r2SCAN+rVV10 run on C₂H₅CdN₃O₅S(110) slab in P-1, no. 2, top layer H, then H, H, H, O, O, CN and H finished: calculated surface band gap = 4.60 eV
r2SCAN+U run on RbNa7Co2O6 in C2/m, (110) surface, ending in half a plane of Rb over Na finished: calculated surface band gap = 1.47 eV
DFT (r2SCAN) run on AlCoY₃S₇(11-20) slab in P6₃, no. 173, top layer Y, then YS finished: calculated surface band gap = 0.52 eV
DFT (r2SCAN) run on MgSi2B12 in Pnma, (001) surface, ending in MgB6 over Si finished: calculated surface band gap = 0.31 eV
DFT (r2SCAN) run on Pr₄NS₃Cl₃(11-20) slab in P6₃mc, no. 186, top layer Cl (out of PrSCl), then PrS (out of PrSCl) and Pr₂NSCl (remark: 4f levels left out) finished: calculated surface band gap = 3.42 eV
DFT (r2SCAN) run on Mg₂GeO₄(111) slab in Fd-3m, no. 227, top layer a half-occupied layer of Mg, then 4 O finished: calculated surface band gap = 3.21 eV
DFT (r2SCAN) run on FeLa₃O₇(001) slab in Cmcm, no. 63, top layer a half-occupied layer of LaFe, then 2 O finished: calculated surface band gap = 0.19 eV
DFT (r2SCAN) run on thortveitite-type Sc₂Ge₂O₇(110) slab in C2/m, no. 12, top layer 2 O, then Sc finished: calculated surface band gap = 4.67 eV
DFT (r2SCAN) run on monoclinic ErO₂H(100) slab, top layer H, then 2 O (remark: 4f levels left out) finished: calculated surface band gap = 4.40 eV
r2SCAN+U run on Co₂SeO₃F₂(001) slab in Pnma, no. 62, top layer Se, then 2 O (out of O₂F₂), 2 F (out of O₂F₂), O and 4 Co finished: calculated surface band gap = 3.60 eV
DFT (r2SCAN) run on GdGaO3 in Pnma, (001) surface, ending in O over 2 O and Gd finished: calculated surface band gap = 3.07 eV
DFT (r2SCAN) run on CaO₂(100) slab in Pna2₁, no. 33, top layer O, then Ca finished: calculated surface band gap = 3.06 eV
DFT (r2SCAN) run on CeHf7O16 in P-1, (100) surface, ending in O over O and 2 O finished: calculated surface band gap = 1.96 eV
DFT (r2SCAN) run on Sr₄BaO₅(31-2) slab in C2/m, no. 12, top layer Sr4BaO5, then Sr4BaO5 finished: calculated surface band gap = 2.91 eV
DFT (r2SCAN) run on brownmillerite In₂Sr₂O₅(010) slab, top layer a half-occupied layer of O, then O finished: calculated surface band gap = 1.46 eV
DFT (r2SCAN) run on MoTe₂O₇(011) slab in P2₁/c, no. 14, top layer a half-occupied layer of O, then Te finished: calculated surface band gap = 2.74 eV